Within HSE06, the cobalt zinc germanide Co2ZnGe2 (space group P-3m1, #164) (in the unit cell of Co2SiGe2) is found to have a min. optical phonon freq. at Γ (imag. as negative) of 154.6 cm^-1.
Within PBEsol, ScHfIr2 (space group I4/mmm) is found to have a min. optical phonon freq. at Γ (imag. as negative) of 117.0 cm^-1, a ρph(300 K) in the ab plane of 21.86 μΩ-cm, a c-axis electron-phonon resistivity at 300 K of 6.141 μΩ-cm, an e-ph coupling constant of 0.284 and a mean free path le of conduction electrons at 300 K of 14.02 nm.
Within HSE06, HfAg5 (space group P4/mmm) (-1% biaxial strain in the (001) plane) is found to have a min. optical phonon freq. at Γ (imag. as negative) of 49.04 cm^-1.
AlZrZnSn intermetallic (space group Pmmm, #47) was studied in PET-MAD-S 1.6 (machine-learned potential), where its min. optical phonon freq. at Γ (imag. as negative) equals 116.6 cm^-1.